Calculated properties

Within PBEsol, MoFeIr2 (space group Pmmm) (remark: not the ground state) is found to have a unit cell volume (4 atoms) of 54.65 Å³ and a volume per atom of 13.66 Å³.
Pb4Ta2O9 (space group P63/m) was studied in r2SCAN+rVV10, where its volume of the conventional unit cell equals 478.5 Å³ and its number of atoms in the cell equals 30.
Within optB88-vdW, trigonal NbMoSe3Te (space group P3m1) is found to have a cell volume (6 atoms) of 140.8 Å³ and a volume per atom of 23.47 Å³.
Within r2SCAN, MgZr2H6 (space group R-3m) is found to have a cell volume V (hexagonal axes, Z = 3) of 243.0 Å³ and a volume per atom of 9.000 Å³.